First-principles data

formula; space group; case; functional; remark; result
tetragonal Fe5Co4Ni(101) surface; #83; 10.3 Å thick layer; PBEsol; -; work function Φ 4.29 eV
tetragonal Ag2GaBO4; #82; -; r2SCAN; signs depend on the cell's orientation; "lattice-mediated part of the Pockels coefficient r63 1.56 pm/V; lattice-mediated part of the Pockels coefficient r41 0.63 pm/V; lattice-mediated part of the Pockels coefficient r13 0.81 pm/V; lattice-mediated part of the Pockels coefficient r51 0.38 pm/V"
trigonal LaTiSbO6(2-1-12) surface; #149; outermost layer O, subsurface 2 O, from the bulk band edges; r2SCAN; -; conduction band minimum below the vacuum level 4.12 eV
orthorhombic ZnCoGeO4; #63; -; r2SCAN+U; -; electron effective mass 0.31 m_0